Simulation summary

tetragonal BaMnFeP2 (100) in I-4m2 (film thickness 7.6 Å) was studied in HSE06, where its density of states within about 0.2 eV of the Fermi level equals 0.304 states/eV per atom, its spin polarisation near the Fermi level equals 57.17 % and its largest spin moment on one atom equals 3.835 μB.
Within r²SCAN, monoclinic Co2NiGe3 in C2/m (remark: doubtful: it relaxed to a cell whose proportions differ from the given one's by over 8%) is found to have a density of states within about 0.2 eV of the Fermi level of 0.472 states/eV per atom, a shear modulus (Hill average) of 50.82 GPa, a Young's modulus (Hill average) of 132.3 GPa, a Poisson's ratio (Hill average) of 0.301, a longitudinal speed of sound in a polycrystal of 4.629 km/s and a transverse speed of sound in a polycrystal of 2.468 km/s.
orthorhombic TaNb2 in Cmmm was studied in r²SCAN, where its density of states within about 0.2 eV of the Fermi level equals 1.401 states/eV per atom.
Mn2CrIr2CuGa2 in P-4m2 was studied in LDA (remark: doubtful), where its density of states within about 0.2 eV of the Fermi level equals 0.592 states/eV per atom, its spin polarisation near the Fermi level equals 34.45 % and its largest spin moment on one atom equals 2.833 μB.
PtVTe3S in P3m1 was studied in r2SCAN+SOC, where its density of states within about 0.2 eV of the Fermi level equals 0.499 states/eV per atom, its largest spin moment on one atom equals 2.016 μB and its largest orbital moment on one atom, in size equals 0.043 μB.
Within PBEsol, hexagonal Pd3Cu in P6_3/mmc is found to have a density of states within about 0.2 eV of the Fermi level of 1.087 states/eV per atom, a shear modulus (Hill average) of 51.87 GPa, a Young's modulus (Hill average) of 142.9 GPa, an elastic constant C11 of 284.3 GPa, an elastic constant C12 of 171.8 GPa and an elastic constant C13 of 134.5 GPa.
Within PBEsol, rhombohedral rhenium diboride in R-3m (+0.8% (10-10) biaxial strain) is found to have a density of states within about 0.2 eV of the Fermi level of 0.284 states/eV per atom, an energy relative to the unstrained cell of 2.521 meV/atom and a mean in-plane stress, positive in tension of 5.571 GPa.
Within PBEsol, Ag2CuAl2 in I4mm is found to have a density of states within about 0.2 eV of the Fermi level of 0.291 states/eV per atom.
The (101) surface of NiAu4 in I4/m (10.0 Å film) was studied in PBEsol, where its density of states within about 0.2 eV of the Fermi level equals 0.592 states/eV per atom.
Ti3Pt in Pm-3n (+2% biaxial strain in the (111) plane) was studied in MS-B86bl, where its density of states within about 0.2 eV of the Fermi level equals 1.212 states/eV per atom, its energy relative to the unstrained cell equals 7.698 meV/atom and its mean in-plane stress, positive in tension equals 4.278 GPa.
Within rev-vdW-DF2, orthorhombic AuSn2 in Pnnm is found to have a density of states within about 0.2 eV of the Fermi level of 0.361 states/eV per atom.
TiGaH6 in R-3m was studied in r²SCAN, where its density of states within about 0.2 eV of the Fermi level equals 0.153 states/eV per atom, its shear modulus (Hill average) equals 59.36 GPa, its Young's modulus (Hill average) equals 149.8 GPa, its Poisson's ratio (Hill average) equals 0.262, its longitudinal speed of sound in a polycrystal equals 6.818 km/s and its transverse speed of sound in a polycrystal equals 3.871 km/s.
Within TM, PtO2F in C2221 is found to have a density of states within about 0.2 eV of the Fermi level of 0.727 states/eV per atom.
Within PBEsol+SOC, Ti2NbRuAl4 in Pmmm is found to have a density of states within about 0.2 eV of the Fermi level of 0.711 states/eV per atom.
L12 tantalum trialuminide was studied in PBEsol, where its density of states within about 0.2 eV of the Fermi level equals 0.547 states/eV per atom, its mean Fermi velocity equals 5.698 10⁵ m/s, its Drude plasma energy (mean over directions) equals 6.224 eV and its resistivity times mean free path, ρλ (mean over directions) equals 8.726 10⁻¹⁶ Ω m².
rhombohedral Ba2Pd6GaAs in R-3m was studied in LAK, where its density of states within about 0.2 eV of the Fermi level equals 0.285 states/eV per atom.
orthorhombic HfTe in Pnma was studied in PBEsol, where its density of states within about 0.2 eV of the Fermi level equals 0.326 states/eV per atom.
Ba2CuO2F2 in I4/mmm (+5.4% shear strain between [110] and [001]) was studied in WC, where its density of states within about 0.2 eV of the Fermi level equals 0.109 states/eV per atom, its energy relative to the unstrained cell equals 3.801 meV/atom and its shear stress equals 1.434 GPa.
rutile tungsten dioxide in P4_2/mnm ((100) plane strained biaxially by +1%, remaining dimensions unchanged) was studied in PBEsol, where its density of states within about 0.2 eV of the Fermi level equals 0.307 states/eV per atom, its energy relative to the unstrained cell equals 4.135 meV/atom and its mean in-plane stress, positive in tension equals 6.379 GPa.
Within TASK, YNi2B2C in I4/mmm (+1.2% biaxial strain in the (100) plane) is found to have a density of states within about 0.2 eV of the Fermi level of 0.486 states/eV per atom.
Within HSE06, NbRu2Ni in P4/mmm is found to have a density of states within about 0.2 eV of the Fermi level of 0.529 states/eV per atom, a mean Fermi velocity of 6.291 10⁵ m/s, a shear modulus (Hill average) of 144.8 GPa, a Young's modulus (Hill average) of 370.9 GPa, an elastic constant C11 of 438.7 GPa and an elastic constant C12 of 164.5 GPa.
monoclinic La2IrPd (010) in P2_1/m (film thickness 6.5 Å) was studied in N12, where its density of states within about 0.2 eV of the Fermi level equals 0.825 states/eV per atom.
Within HLE17, fluorite-type cobalt disilicide (sheared by +4.5% between the [110] and [001] axes) is found to have a density of states within about 0.2 eV of the Fermi level of 0.345 states/eV per atom and a mean Fermi velocity of 7.492 10⁵ m/s.
Within vdW-DF-cx, Co4STe3 in P4mm is found to have a density of states within about 0.2 eV of the Fermi level of 1.098 states/eV per atom.
HfZrCoSi2 in C2/m was studied in vdW-DF2, where its density of states within about 0.2 eV of the Fermi level equals 0.691 states/eV per atom.
orthorhombic LaCoH5 in Immm was studied in PBEsol, where its density of states within about 0.2 eV of the Fermi level equals 0.110 states/eV per atom.
Within HSE06, the (010) surface of Ti4TaRu in C2/m (11.1 Å film) is found to have a density of states within about 0.2 eV of the Fermi level of 0.731 states/eV per atom.
La2Pd2Ag in Cmmm (-2% biaxial strain in the (001) plane) was studied in vdW-DF-cx, where its density of states within about 0.2 eV of the Fermi level equals 0.697 states/eV per atom.
Within HSE06, titanium nitride (sheared by +1.2% between the [001] and [110] axes) is found to have a density of states within about 0.2 eV of the Fermi level of 0.329 states/eV per atom and a mean Fermi velocity of 9.065 10⁵ m/s.
Within r2SCAN+D3(BJ)-ATM, hexagonal Ta2W3N5 in P-6m2 is found to have a density of states within about 0.2 eV of the Fermi level of 0.377 states/eV per atom.
monoclinic MoIr3Ni2 in C2/m was studied in r²SCAN, where its density of states within about 0.2 eV of the Fermi level equals 0.866 states/eV per atom.
Within LDA+SOC, hexagonal VCoSi in P6_3mc is found to have a density of states within about 0.2 eV of the Fermi level of 0.325 states/eV per atom.